PET-OMAD-S (machine-learned potential) run on Mg2ZnS3 (magnesium zinc sulfide) (I-4m2) finished: unit cell volume (Z = 2) = 256.7 Å³
r2SCAN+U+rVV10 run on Rb3MnIn3Br8 (R-3m) finished: volume of the conventional unit cell (hexagonal axes) = 1740 Å³, number of atoms in the cell = 45
HSE06+D3 run on barium hexafluoroantimonate (P-1) finished: cell volume V = 218.2 Å³, number of formula units Z = 1
PBEsol run on Pd6CuAs (palladium copper arsenide) (I4/mmm) finished: unit-cell volume (Z = 2) = 226.5 Å³, volume per atom = 14.15 Å³
PET-OMat-S (machine-learned potential) run on Ca2CoZnO6 (C2/m) finished: volume of the conventional unit cell (20 atoms) = 223.5 Å³, volume per atom = 11.18 Å³
r²SCAN run on BiAlO3 (Pcca) finished: conventional cell volume = 266.9 Å³, number of atoms in the cell = 20
MACE-MPA-0 (machine-learned potential) run on Zr2CrMn2Fe (C2/m) finished: volume of the unit cell (12 atoms) = 177.7 Å³
GFN1-xTB (tight binding) run on wurtzite indium monophosphide (P63mc) finished: unit cell volume = 106.8 Å³, number of atoms in the cell = 4
HSE06 run on Nb2Se3 (niobium selenide) (P21/m) finished: unit cell volume (10 atoms) = 201.4 Å³, volume per atom = 20.14 Å³
r²SCAN run on intermetallic Ac7Rh5 (Cmcm) finished: volume of the conventional unit cell (Z = 4) = 1455 Å³
HSEsol run on IrRu8 (I4/mmm) finished: volume of the unit cell (Z = 2) = 235.6 Å³, volume per atom = 13.09 Å³
PBEsol run on WMo3N4 (tungsten molybdenum nitride) (P-6m2) finished: unit cell volume (8 atoms) = 79.10 Å³
r²SCAN run on Ca2AgCd3As4 (calcium silver cadmium arsenide) (P-6m2) finished: unit cell volume = 246.7 Å³, number of atoms in the cell = 10
r²SCAN run on CoSi2 (C2/m) finished: unit-cell volume (Z = 4) = 149.1 Å³
PBE+D3 run on In4PAs2Sb (Pm) finished: cell volume (8 atoms) = 235.5 Å³
r2SCAN+D4 run on LiCH3S (P21/m) finished: volume of the conventional unit cell = 160.1 Å³, number of formula units Z = 2
GFN1-xTB (tight binding) run on SnGe (F-43m) finished: unit-cell volume (8 atoms) = 226.3 Å³
PET-OMat-S (machine-learned potential) run on intermetallic EuCu4Sn2 (I4/mcm) finished: unit cell volume = 516.9 Å³, number of atoms in the cell = 28
MACE-MPA-0 (machine-learned potential) run on LaPtAlGe (Cmcm) finished: cell volume = 341.7 Å³, number of atoms in the cell = 16
r²SCAN run on LuAgSeTe (R-3m) finished: volume of the conventional unit cell (hexagonal axes) = 632.7 Å³, number of atoms in the cell = 24, volume per atom = 26.36 Å³
r²SCAN run on intermetallic Sc2Au3Ga5 (Cmc21) finished: conventional cell volume (Z = 4) = 714.4 Å³, volume per atom = 17.86 Å³
r2SCAN+rVV10 run on Ca2PbSnTe4 (calcium lead tin telluride) (P4/mmm) finished: volume of the conventional unit cell = 261.9 Å³, number of formula units Z = 1
BEEF-vdW run on Ti4SbN2S (P-6m2) finished: cell volume V = 108.0 Å³, number of formula units Z = 1
MACE-MPA-0 (machine-learned potential) run on BaLiNiF6 (barium lithium nickel fluoride) (C2) (remark: doubtful) finished: unit cell volume (Z = 2) = 279.0 Å³
r²SCAN run on RbTlCa2F6 (rubidium thallium calcium fluoride) (Fm-3m) finished: conventional cell volume = 703.2 Å³, number of atoms in the cell = 40, volume per atom = 17.58 Å³
BEEF-vdW run on HgAuCuSiSe4 (I-4) finished: volume of the conventional unit cell = 407.6 Å³, number of formula units Z = 2
r²SCAN run on disilver sulfide (Pn-3m) finished: unit-cell volume = 156.9 Å³, number of formula units Z = 2, volume per atom = 26.15 Å³
PBE run on ZrSiC2 (P3m1) finished: conventional cell volume = 161.3 Å³, number of atoms in the cell = 12, volume per atom = 13.44 Å³
PBEsol run on β-strontium carbodiimide (R-3m) finished: cell volume V (hexagonal axes) = 203.2 Å³, number of formula units Z = 3
r²SCAN run on intermetallic Sc3HfNi8 (R3m) finished: volume of the unit cell (hexagonal axes) = 482.0 Å³, number of formula units Z = 3
r²SCAN run on intermetallic V3Co5 (Cmmm) finished: cell volume V = 187.7 Å³, number of atoms in the cell = 16
r2SCAN+rVV10 run on C17H13BF2N2O (P-1) finished: unit cell volume (Z = 2) = 668.9 Å³